[r2SCAN meta-GGA] Ca5Al2 (space group R-3m): magnetic moment = 0.0 μB/atom
[HSE06 hybrid DFT] Zr2AlO (space group P6_3/mmc): volume = 16 Å3/atom
[r2SCAN meta-GGA] Heusler Pd2TiSn(100) slab, outermost layer TiSn, subsurface 2 Pd: vacuum work function = 3.9 eV
[DFT-LDA] Cd6Te5Se (space group P31m) (remark: doubtful: it includes the strain energy of another functional's geometry): enthalpy of formation = -0.4 eV atom⁻¹
[r²SCAN+rVV10] FePt5Zn4 (space group P4/mmm), (110) surface, 7.9 Å film: magnetic moment = 0.4 μB/atom
[MACE-MPA-0 (machine-learned potential)] Sc2GaAl5N8 (space group Cm), neutral Ga interstitial, 32-atom cell, from the pure elements: formation enthalpy = 6.2 eV
[r2SCAN meta-GGA] Cs2La2SSe3 (space group P3m1), (0001)-plane biaxial strain: +1.5%: cell length a = 4.509 Å, unit-cell parameter c = 16.43 Å, D_calc = 4.665 g/cm3, mean distance to the closest neighbouring atom = 3.176 Å, shortest La nearest-neighbour distance = 2.968 Å, distance from lanthanum to the furthest atom in its first coordination sphere = 3.058 Å
[DFT (PBEsol)] Cr4C3 (space group C2/m): magnetic moment = 0.0 μB/atom